{"compound": "Rb2TeI6", "space_group": "Fm-3m", "method": "TPSS", "volume of the unit cell [Å³]": 1714, "number of atoms in the cell": 36, "volume per atom [Å³]": 47.61}
{"compound": "HgZnSeTe", "space_group": "R3m", "method": "r²SCAN", "volume of the unit cell (hexagonal axes) [Å³]": 347.6, "number of formula units Z": 3, "volume per atom [Å³]": 28.97}
{"compound": "Li3N", "space_group": "P6/mmm", "method": "optB88-vdW", "volume of the unit cell (Z = 1) [Å³]": 43.68}
{"compound": "Sr2Na4SeS3", "space_group": "Cm", "method": "BEEF-vdW", "volume of the unit cell [Å³]": 522.5, "number of formula units Z": 2}
{"compound": "Mg2Al2Se4S", "space_group": "P-3m1", "method": "rev-vdW-DF2", "volume of the unit cell (Z = 1) [Å³]": 204.5}
{"compound": "YNi2Si2", "space_group": "P4/nmm", "method": "r²SCAN", "volume of the unit cell [Å³]": 146.5, "number of formula units Z": 2, "volume per atom [Å³]": 14.65}
{"compound": "Ni4BiSn2Sb", "space_group": "I4/mmm", "method": "PET-OMat-S (machine-learned potential)", "volume of the unit cell (16 atoms) [Å³]": 297.6, "volume per atom [Å³]": 18.60}
{"compound": "Cs3CuCoO5", "space_group": "P1", "method": "r²SCAN", "volume of the unit cell [Å³]": 447.8, "number of atoms in the cell": 20}
{"compound": "NdCuP2", "space_group": "I-4m2", "method": "r²SCAN", "volume of the unit cell [Å³]": 147.7, "number of atoms in the cell": 8}
{"compound": "2H-AlP", "method": "PBEsol", "volume of the unit cell [Å³]": 81.72, "number of formula units Z": 2}
{"compound": "LaLuAl2O6", "space_group": "R32", "method": "PBE", "volume of the unit cell (hexagonal axes, Z = 3) [Å³]": 321.7, "volume per atom [Å³]": 10.72}
{"compound": "Sr2LaTaO6", "space_group": "C2/m", "method": "PBEsol", "volume of the unit cell (20 atoms) [Å³]": 299.3}
{"compound": "Nb2Te4O13", "space_group": "P-1", "method": "r²SCAN", "volume of the unit cell (Z = 4) [Å³]": 1118}
{"compound": "Cd2Hg4Zn6Te9Se3", "space_group": "Fmm2", "method": "PBEsol", "volume of the unit cell [Å³]": 2837, "number of formula units Z": 4, "volume per atom [Å³]": 29.55}
{"compound": "TlBa2BiS5", "space_group": "Cmc21", "method": "r²SCAN+rVV10", "volume of the unit cell (36 atoms) [Å³]": 984.2}
{"compound": "Sr2CaMoO6", "space_group": "R3", "method": "r²SCAN", "volume of the unit cell (hexagonal axes) [Å³]": 440.1, "number of atoms in the cell": 30, "volume per atom [Å³]": 14.67}
{"compound": "LuBi(BO3)2", "space_group": "R-3", "method": "r²SCAN", "volume of the unit cell (hexagonal axes, 30 atoms) [Å³]": 363.3}
{"compound": "Pd3Au", "space_group": "I4/mmm", "method": "optB88-vdW", "volume of the unit cell [Å³]": 127.2, "number of atoms in the cell": 8}
{"compound": "Hf2As", "space_group": "Pnnm", "method": "r²SCAN", "volume of the unit cell (Z = 12) [Å³]": 703.4, "volume per atom [Å³]": 19.54}
{"compound": "TiTa", "space_group": "Pmmn", "method": "HISS+SOC", "volume of the unit cell [Å³]": 141.2, "number of formula units Z": 4, "volume per atom [Å³]": 17.66}
{"compound": "ScAgAl", "space_group": "Amm2", "method": "HSE06", "volume of the unit cell (Z = 2) [Å³]": 114.0}
{"compound": "LaZn2Ga5", "space_group": "Immm", "method": "r²SCAN", "volume of the unit cell [Å³]": 304.6, "number of atoms in the cell": 16}
{"compound": "CaHg8", "space_group": "I4/mmm", "method": "r²SCAN", "volume of the unit cell [Å³]": 454.5, "number of atoms in the cell": 18}
{"compound": "CdTe", "method": "PET-MAD-S 1.6+D3(BJ) (machine-learned potential)", "volume of the unit cell [Å³]": 276.0, "number of atoms in the cell": 8, "volume per atom [Å³]": 34.50}
{"compound": "Eu2YbN2", "space_group": "P-3m1", "method": "r²SCAN+rVV10", "volume of the unit cell (Z = 1) [Å³]": 97.30, "volume per atom [Å³]": 19.46}
{"compound": "HfZrTiN3", "space_group": "Imm2", "method": "SevenNet-0 (machine-learned potential)", "volume of the unit cell (Z = 2) [Å³]": 135.6, "volume per atom [Å³]": 11.30}
{"compound": "TiTa3Co8", "space_group": "P3m1", "method": "EAM (force field)", "volume of the unit cell (Z = 1) [Å³]": 156.2, "volume per atom [Å³]": 13.01}
{"compound": "TlPbI3", "space_group": "Cmcm", "method": "LDA", "volume of the unit cell (20 atoms) [Å³]": 753.0}
{"compound": "C22H28N4O6", "space_group": "P-1", "method": "r²SCAN+rVV10", "volume of the unit cell (Z = 1) [Å³]": 501.6}
{"compound": "MgY2Li", "space_group": "P4mm", "method": "LAK", "volume of the unit cell (Z = 1) [Å³]": 111.9, "volume per atom [Å³]": 27.98}
{"compound": "Zr2SnPtS8", "space_group": "C2/m", "method": "r²SCAN+D3(BJ)", "volume of the unit cell [Å³]": 525.0, "number of formula units Z": 2}
{"compound": "Ba4CoFeN4", "space_group": "P-1", "method": "r²SCAN", "volume of the unit cell (Z = 2) [Å³]": 438.0}